[r2SCAN meta-GGA] CoGe2 [C2/m]: resistivity times mean free path along worst axis = 30.6 ×10⁻¹⁶ Ω m²
[r2SCAN meta-GGA] YNi₂ intermetallic [P6/mmm, no. 191]: resistivity times mean free path along worst axis = 23.8 ×10⁻¹⁶ Ω m²
[r2SCAN meta-GGA] palladium telluride Pd₇Te₄ [P2₁2₁2, no. 18]: resistivity times mean free path along worst axis = 32.6 ×10⁻¹⁶ Ω m²
[r2SCAN meta-GGA] Sr₃Cu₂Al₉ intermetallic [Immm, no. 71]: resistivity times mean free path along worst axis = 23.4 ×10⁻¹⁶ Ω m²
[r2SCAN meta-GGA] Mn2FeNi [I-4m2]: resistivity times mean free path along worst axis = 12.7 ×10⁻¹⁶ Ω m², spin polarisation of current = 1 %
[r2SCAN meta-GGA] CaPdGaSn intermetallic [R3m, no. 160]: resistivity times mean free path along worst axis = 23.0 ×10⁻¹⁶ Ω m²
[r2SCAN meta-GGA] Ag₁₂GaAl₃ intermetallic [P4/mmm, no. 123]: resistivity times mean free path along worst axis = 10.1 ×10⁻¹⁶ Ω m²
[r2SCAN meta-GGA] HfTi₂Pt₉ intermetallic [P4/mmm, no. 123]: resistivity times mean free path along worst axis = 64.3 ×10⁻¹⁶ Ω m²
[r2SCAN meta-GGA] VPd6Ga [P4/mmm]: resistivity times mean free path along worst axis = 30.7 ×10⁻¹⁶ Ω m²
[r2SCAN meta-GGA] MgAg2Ga6 [P6/mmm]: resistivity times mean free path along worst axis = 8.87 ×10⁻¹⁶ Ω m²
[r2SCAN meta-GGA] TaPd₉Sn₂ intermetallic [P4/mmm, no. 123]: resistivity times mean free path along worst axis = 71.5 ×10⁻¹⁶ Ω m²
[r2SCAN meta-GGA] Ca₂Rh₃AuSn₄ intermetallic [P-4m2, no. 115]: resistivity times mean free path along worst axis = 25.2 ×10⁻¹⁶ Ω m²